First-principles data

Al5Dy9S21 [#146]
functional: r²SCAN
shear modulus: 38 GPa
Young's modulus: 97 GPa

Zr2Ta [C2/m]
functional: r²SCAN
shear modulus: 41.5 GPa
Young's modulus: 110 GPa
Poisson ratio: 0.33
density: 9.32 g/cm³
hydrostatic bulk modulus: 105 GPa
universal anisotropy index: 0.23

BiSbTeO6 [P-31c]
functional: r²SCAN
shear modulus: 37.3 GPa
Young's modulus: 102 GPa
Poisson ratio: 0.37
density: 7.09 g/cm³
hydrostatic bulk modulus: 121 GPa
universal anisotropy index: 1.2

Mg2Ag3In [P-3m1]
functional: r²SCAN
shear modulus: 29.6 GPa
Young's modulus: 78.8 GPa
Poisson ratio: 0.33
density: 7.30 g/cm³
hydrostatic bulk modulus: 76.8 GPa
universal anisotropy index: 4.5

PtNb6Ta [#38]
functional: r²SCAN
shear modulus: 66.7 GPa
Young's modulus: 180 GPa
Poisson ratio: 0.35
density: 11.1 g/cm³
hydrostatic bulk modulus: 198 GPa
universal anisotropy index: 0.27

γ''-NbNi3 [I4/mmm]
functional: r²SCAN
shear modulus: 97 GPa
Young's modulus: 254 GPa

Hf2SbN [#194]
functional: r²SCAN
shear modulus: 67 GPa
Young's modulus: 176 GPa

BiInPd6 [#123]
functional: r²SCAN
shear modulus: 53.9 GPa
Young's modulus: 145 GPa
Poisson ratio: 0.34
density: 12.1 g/cm³
hydrostatic bulk modulus: 153 GPa
universal anisotropy index: 0.22

Ti8C4O3 [#12]
functional: r²SCAN
shear modulus: 143 GPa
Young's modulus: 354 GPa
Poisson ratio: 0.24
density: 5.03 g/cm³
hydrostatic bulk modulus: 223 GPa
universal anisotropy index: 0.04

W4Gd2O15 [#14]
functional: r²SCAN+U
shear modulus: 28 GPa
Young's modulus: 71 GPa

MgPd9In2 [P4/mmm]
functional: r²SCAN
shear modulus: 37.3 GPa
Young's modulus: 103 GPa
Poisson ratio: 0.39
density: 10.7 g/cm³
hydrostatic bulk modulus: 154 GPa
universal anisotropy index: 3.3

SnBi2Se4 [#166]
functional: r²SCAN+rVV10
shear modulus: 22.5 GPa
Young's modulus: 56.3 GPa
Poisson ratio: 0.25
density: 7.11 g/cm³
hydrostatic bulk modulus: 35.0 GPa
universal anisotropy index: 1.4